Ca2PoF2 [I4/mmm] was studied in r2SCAN, where its energy of formation equals -3.2 eV per atom.
Y7C2Sb3 [Cmmm] was studied in r2SCAN, where its states at the Fermi level equals 0.53 per eV per atom.